First-principles data

Task: estimate the PBEsol result for NbBa2O4 (space group I4/mmm).
Answer: minimum optical phonon frequency ω_min at the Γ point (imaginary modes negative) 90.76 1/cm

Q: What does PBEsol give for PtHfSi (space group P6_3mc)?
A: The minimum optical phonon frequency ω_min at the Γ point (imaginary modes negative) is 86.56 1/cm, the e-ph resistivity at 300 K (I ∥ ab) is 44.94 μΩ·cm, the ρ_ph(300 K) along c is 100.2 μΩ·cm, the electron-phonon interaction constant lambda is 0.386 and the average distance an electron travels between collisions at 300 K is 13.58 nm.

Task: estimate the HSE06 result for NiFeSi2 (space group P4/mmm).
Answer: minimum optical phonon frequency ω_min at the Γ point (imaginary modes negative) 158.1 1/cm

Task: estimate the PBEsol result for beta-Sn (space group I41/amd) (+1.6% biaxial strain in the (100) plane, other dimensions held).
Answer: minimum optical phonon frequency ω_min at the Γ point (imaginary modes negative) 42.92 1/cm

Task: estimate the HSE06 result for silicon carbide (SiC) (space group C2/m) (-1.2% uniaxial strain along [100]).
Answer: minimum optical phonon frequency ω_min at the Γ point (imaginary modes negative) 228.2 1/cm

Q: What does HSE06 give for In2LaGe2 (space group P-3m1)?
A: The minimum optical phonon frequency ω_min at the Γ point (imaginary modes negative) is 70.82 1/cm.

Q: What does PBEsol give for Sn2Na2O5 (space group C2/m)?
A: The minimum optical phonon frequency ω_min at the Γ point (imaginary modes negative) is -96.60 1/cm.

Task: estimate the PET-OMAD-S (machine-learned potential) result for Ta2HfC2 (space group Immm).
Answer: minimum optical phonon frequency ω_min at the Γ point (imaginary modes negative) 140.9 1/cm

Q: What does r2SCAN give for Pb4ZnS4Te (space group Imm2)?
A: The minimum optical phonon frequency ω_min at the Γ point (imaginary modes negative) is -55.16 1/cm.

Task: estimate the SevenNet-0 (machine-learned potential) result for CdAg2SiO4 (space group I-42m) (on the lattice of Ag2ZnSiO4).
Answer: minimum optical phonon frequency ω_min at the Γ point (imaginary modes negative) 20.89 1/cm

Q: What does PBEsol give for rock-salt InP (space group Fm-3m) (+1% biaxial strain in the (110) plane, other dimensions held)?
A: The minimum optical phonon frequency ω_min at the Γ point (imaginary modes negative) is 153.0 1/cm.

Task: estimate the PET-MAD-S 1.6+D3(BJ) (machine-learned potential) result for BaSe2Te (space group Cc) (remark: doubtful: it relaxed to a cell whose proportions differ from the given one's by over 8%).
Answer: minimum optical phonon frequency ω_min at the Γ point (imaginary modes negative) 24.41 1/cm

Task: estimate the r2SCAN result for ordered Cd0.25Hg0.25Zn0.5S (space group Cm).
Answer: minimum optical phonon frequency ω_min at the Γ point (imaginary modes negative) 26.32 1/cm

Task: estimate the HSE06 result for ordered Ba0.5Ca0.5Ag2S2 (space group C2/m).
Answer: minimum optical phonon frequency ω_min at the Γ point (imaginary modes negative) 42.10 1/cm

Q: What does HSE06 give for BiBa4Te2Br (space group I4/mmm) (on the lattice of Sr4BiTe2Br)?
A: The minimum optical phonon frequency ω_min at the Γ point (imaginary modes negative) is 36.69 1/cm.

Task: estimate the r2SCAN result for AuNb2C (space group R-3m) (+1.5% biaxial strain in the (10-10) plane, other dimensions held).
Answer: minimum optical phonon frequency ω_min at the Γ point (imaginary modes negative) 67.85 1/cm